Computed values

Task: estimate the HSE06 with spin–orbit coupling result for holes in Ag2GeP2 (I-42d).
Answer: peak relaxation-time-normalized power factor at 300 K 2.0 ×10¹⁰ W/(m K² s), peak relaxation-time-normalized power factor at 600 K 5.3 ×10¹⁰ W/(m K² s) and peak relaxation-time-normalized power factor at 900 K 9.4 ×10¹⁰ W/(m K² s)

Q: What does HSE06 with spin–orbit coupling give for holes in the valence band of Ba2 N1 O3 P1 (Pnma)?
A: The peak relaxation-time-normalized power factor at 300 K is 15 ×10¹⁰ W/(m K² s), the peak relaxation-time-normalized power factor at 600 K is 32 ×10¹⁰ W/(m K² s) and the peak relaxation-time-normalized power factor at 900 K is 43 ×10¹⁰ W/(m K² s).

Q: What does r2SCAN with spin–orbit coupling give for holes in the valence band of Cs1 Cu1 Se3 Zr1 (Cmcm) (remark: The undoped crystal's own electrons and holes change the coefficient by 10 μV/K or more up to 10¹⁹ per cm³ at 600 K and up to 10¹⁹ at 900 K, and the second set's often at heavier doping and lower temperature too. Those values hang on the gap, and on giving electrons and holes the same relaxation time. r2SCAN usually makes a gap too narrow. HSE06 gives these bands a gap of 0.95 eV)?
A: The peak relaxation-time-normalized power factor at 300 K is 6.2 ×10¹⁰ W/(m K² s), the peak relaxation-time-normalized power factor at 600 K is 13 ×10¹⁰ W/(m K² s) and the peak relaxation-time-normalized power factor at 900 K is 18 ×10¹⁰ W/(m K² s).

Q: What does HSE06 with spin–orbit coupling give for n-type carriers in Pt2 Rb1 S3 (R3̄m)?
A: The peak relaxation-time-normalized power factor at 300 K is 12 ×10¹⁰ W/(m K² s), the peak relaxation-time-normalized power factor at 600 K is 29 ×10¹⁰ W/(m K² s) and the peak relaxation-time-normalized power factor at 900 K is 42 ×10¹⁰ W/(m K² s).

Q: What does r2SCAN with spin–orbit coupling give for holes in the valence band of Ag1 F3 Rb1 (I4/mcm) (remark: The undoped crystal's own electrons and holes change the coefficient by 10 μV/K or more up to 10²¹ per cm³ at 300 K, up to 10²¹ at 600 K and up to 10²¹ at 900 K, and the second set's often at heavier doping and lower temperature too. Those values, of which some even have their sign reversed, hang on the overlap, and on giving electrons and holes the same relaxation time. r2SCAN can close a real gap. HSE06 gives these bands no gap)?
A: The peak relaxation-time-normalized power factor at 900 K is 0.30 ×10¹⁰ W/(m K² s).

Task: estimate the r2SCAN with spin–orbit coupling result for holes in La2ZrS5 (Pnma).
Answer: peak relaxation-time-normalized power factor at 300 K with S at least 100 μV K⁻¹ in absolute value 3.2 ×10¹⁰ W/(m K² s) and peak relaxation-time-normalized power factor at 600 K with S at least 100 μV K⁻¹ in absolute value 12 ×10¹⁰ W/(m K² s)

Q: What does HSE06 with spin–orbit coupling give for holes in Ag2TeS3 (Cc)?
A: The peak relaxation-time-normalized power factor at 300 K is 10 ×10¹⁰ W/(m K² s), the peak relaxation-time-normalized power factor at 600 K is 22 ×10¹⁰ W/(m K² s) and the peak relaxation-time-normalized power factor at 900 K is 31 ×10¹⁰ W/(m K² s).

Task: estimate the HSE06 with spin–orbit coupling result for n-type carriers in La3 O8 Re1 (Cmcm).
Answer: peak relaxation-time-normalized power factor at 300 K 9.1 ×10¹⁰ W/(m K² s), peak relaxation-time-normalized power factor at 600 K 13 ×10¹⁰ W/(m K² s) and peak relaxation-time-normalized power factor at 900 K 15 ×10¹⁰ W/(m K² s)

Task: estimate the HSE06 with spin–orbit coupling result for holes in the valence band of CaSeO₄·2H₂O (C2/c) (remark: The holes are so heavy that they may hop rather than move in bands, which the calculation assumes).
Answer: peak relaxation-time-normalized power factor at 300 K 11 ×10¹⁰ W/(m K² s), peak relaxation-time-normalized power factor at 600 K 11 ×10¹⁰ W/(m K² s) and peak relaxation-time-normalized power factor at 900 K 11 ×10¹⁰ W/(m K² s)

Q: What does r2SCAN with spin–orbit coupling give for holes in BiMgO2F (P4mm)?
A: The peak relaxation-time-normalized power factor at 300 K is 35 ×10¹⁰ W/(m K² s), the peak relaxation-time-normalized power factor at 600 K is 82 ×10¹⁰ W/(m K² s) and the peak relaxation-time-normalized power factor at 900 K is 110 ×10¹⁰ W/(m K² s).

Task: estimate the r2SCAN with spin–orbit coupling result for n-type carriers in As1 S2 (P2₁).
Answer: peak relaxation-time-normalized power factor at 300 K with S at least 100 μV K⁻¹ in absolute value 6.2 ×10¹⁰ W/(m K² s)

Q: What does r2SCAN with spin–orbit coupling give for n-type carriers in Ba3 Mg1 O8 Si2 (P3̄)?
A: The peak relaxation-time-normalized power factor at 300 K is 10 ×10¹⁰ W/(m K² s), the peak relaxation-time-normalized power factor at 600 K is 25 ×10¹⁰ W/(m K² s) and the peak relaxation-time-normalized power factor at 900 K is 31 ×10¹⁰ W/(m K² s).

Task: estimate the r2SCAN with spin–orbit coupling result for holes in the valence band of calcite-type scandium borate.
Answer: peak relaxation-time-normalized power factor at 300 K 34 ×10¹⁰ W/(m K² s), peak relaxation-time-normalized power factor at 600 K 49 ×10¹⁰ W/(m K² s) and peak relaxation-time-normalized power factor at 900 K 53 ×10¹⁰ W/(m K² s)

Q: What does r2SCAN with spin–orbit coupling give for holes in the valence band of As1 Mg3 N1 (P4/mbm)?
A: The peak relaxation-time-normalized power factor at 300 K is 5.4 ×10¹⁰ W/(m K² s), the peak relaxation-time-normalized power factor at 600 K is 21 ×10¹⁰ W/(m K² s) and the peak relaxation-time-normalized power factor at 900 K is 48 ×10¹⁰ W/(m K² s).

Q: What does HSE06 with spin–orbit coupling give for n-type carriers in 3R-CuRhO₂?
A: The peak relaxation-time-normalized power factor at 300 K is 21 ×10¹⁰ W/(m K² s), the peak relaxation-time-normalized power factor at 600 K is 57 ×10¹⁰ W/(m K² s) and the peak relaxation-time-normalized power factor at 900 K is 99 ×10¹⁰ W/(m K² s).

Task: estimate the r2SCAN with spin–orbit coupling result for holes in the valence band of barium tungstate (Cmcm).
Answer: peak relaxation-time-normalized power factor at 300 K 27 ×10¹⁰ W/(m K² s), peak relaxation-time-normalized power factor at 600 K 43 ×10¹⁰ W/(m K² s) and peak relaxation-time-normalized power factor at 900 K 49 ×10¹⁰ W/(m K² s)

Q: What does HSE06 with spin–orbit coupling give for n-type carriers in Ca1 O6 Te1 Ti1 (P3̄1c)?
A: The peak relaxation-time-normalized power factor at 300 K is 8.5 ×10¹⁰ W/(m K² s), the peak relaxation-time-normalized power factor at 600 K is 18 ×10¹⁰ W/(m K² s) and the peak relaxation-time-normalized power factor at 900 K is 22 ×10¹⁰ W/(m K² s).

Q: What does r2SCAN with spin–orbit coupling give for n-type carriers in cubic perovskite lanthanum aluminate?
A: The peak relaxation-time-normalized power factor at 300 K is 6.1 ×10¹⁰ W/(m K² s), the peak relaxation-time-normalized power factor at 600 K is 16 ×10¹⁰ W/(m K² s) and the peak relaxation-time-normalized power factor at 900 K is 27 ×10¹⁰ W/(m K² s).

Task: estimate the r2SCAN with spin–orbit coupling result for holes in the valence band of Bi1 In1 Se3 (R3m) (remark: The undoped crystal's own electrons and holes change the coefficient by 10 μV/K or more up to 10¹⁸ per cm³ at 600 K and up to 10¹⁹ at 900 K, and the second set's often at heavier doping and lower temperature too. Those values hang on the gap, and on giving electrons and holes the same relaxation time. r2SCAN usually makes a gap too narrow. HSE06 gives these bands a gap of 0.64 eV).
Answer: peak relaxation-time-normalized power factor at 300 K 8.0 ×10¹⁰ W/(m K² s), peak relaxation-time-normalized power factor at 600 K 27 ×10¹⁰ W/(m K² s) and peak relaxation-time-normalized power factor at 900 K 51 ×10¹⁰ W/(m K² s)

Task: estimate the HSE06 with spin–orbit coupling result for holes in the valence band of Ga2 Ru1 (Fddd).
Answer: peak relaxation-time-normalized power factor at 300 K 3.5 ×10¹⁰ W/(m K² s), peak relaxation-time-normalized power factor at 600 K 12 ×10¹⁰ W/(m K² s) and peak relaxation-time-normalized power factor at 900 K 33 ×10¹⁰ W/(m K² s)

Q: What does r2SCAN with spin–orbit coupling give for holes in the valence band of Ge1 S3 Si1 (P2₁/c)?
A: The peak relaxation-time-normalized power factor at 300 K is 14 ×10¹⁰ W/(m K² s), the peak relaxation-time-normalized power factor at 600 K is 26 ×10¹⁰ W/(m K² s) and the peak relaxation-time-normalized power factor at 900 K is 30 ×10¹⁰ W/(m K² s).

Task: estimate the r2SCAN with spin–orbit coupling result for n-type carriers in Ge1 N4 Sn1 Zn2 (I4̄).
Answer: peak relaxation-time-normalized power factor at 300 K 1.4 ×10¹⁰ W/(m K² s), peak relaxation-time-normalized power factor at 600 K 3.9 ×10¹⁰ W/(m K² s) and peak relaxation-time-normalized power factor at 900 K 7.0 ×10¹⁰ W/(m K² s)

Q: What does r2SCAN with spin–orbit coupling give for holes in YBiO4 (P2/c) (remark: The undoped crystal's own electrons and holes change the coefficient by 10 μV/K or more up to 10¹⁸ per cm³ at 900 K, and the second set's often at heavier doping and lower temperature too. Those values hang on the gap, and on giving electrons and holes the same relaxation time. r2SCAN usually makes a gap too narrow. HSE06 gives these bands a gap of 2.20 eV)?
A: The peak relaxation-time-normalized power factor at 300 K is 8.6 ×10¹⁰ W/(m K² s), the peak relaxation-time-normalized power factor at 600 K is 16 ×10¹⁰ W/(m K² s) and the peak relaxation-time-normalized power factor at 900 K is 23 ×10¹⁰ W/(m K² s).

Task: estimate the r2SCAN with spin–orbit coupling result for n-type carriers in Cu1 In2 P1 Se2 (I4̄m2) (remark: The undoped crystal's own electrons and holes change the coefficient by 10 μV/K or more up to 10¹⁸ per cm³ at 600 K and up to 10¹⁹ at 900 K, and the second set's often at heavier doping and lower temperature too. Those values hang on the gap, and on giving electrons and holes the same relaxation time. r2SCAN usually makes a gap too narrow).
Answer: peak relaxation-time-normalized power factor at 900 K 5.3 ×10¹⁰ W/(m K² s)

Task: estimate the r2SCAN with spin–orbit coupling result for holes in the valence band of rhombohedral bismuth triiodide (R3̄).
Answer: peak relaxation-time-normalized power factor at 300 K 14 ×10¹⁰ W/(m K² s), peak relaxation-time-normalized power factor at 600 K 17 ×10¹⁰ W/(m K² s) and peak relaxation-time-normalized power factor at 900 K 18 ×10¹⁰ W/(m K² s)